In experiments on unstrained Au (Fm-3m), the resistivity is 2.35 μΩ cm (bulk). At the PBEsol level, gold (+3% biaxial strain in the (111) plane, other dimensions held) shows a room-temperature resistivity of 3.6 uOhm cm.

According to r²SCAN+rVV10, triclinic C₁₈H₁₄N₂O₄ [P1̄] has a distance to the convex hull of 194 meV per atom, an E_coh of 5.29 eV atom⁻¹ and a ρ of 1.55 g cm⁻³.

At the r²SCAN+rVV10 level, trigonal RbCaScCl₆ [P3̄1c] shows a distance to the convex hull of 22 meV per atom, an E_coh of 4.26 eV atom⁻¹ and a ρ of 2.28 g cm⁻³.

According to r2SCAN, a (110)-oriented orthorhombic Ag₂SbBS₄ surface [Pmn2₁] (top layer Sb, then S) has an average surface stress (fxx + fyy)/2 (positive in tension) of 0.5 N/m.

According to HSE06, monoclinic CdZn₃TeSe₃ [Pm] has a volume per atom of 25.9 Å3/atom.

At the r2SCAN level, tetragonal NiPt₅ [P4/mmm] shows a density of states at the Fermi level of 1.05 per eV per atom.

At the PBEsol level, the (010) surface of ScAsTe [Pnma] (3.9 Å film) shows a surface energy γ of 0.82 J/m^2.

At the r2SCAN level, rhombohedral ScGaO₃ [R3̄] (at 300 K) shows a force from third-order IFCs as % of that from second-order IFCs at classical thermal displacements of 14, a four-phonon scattering as a percentage of all scattering of heat-carrying phonons of 4 and a Wigner coherence term as a percentage of total κL of 5.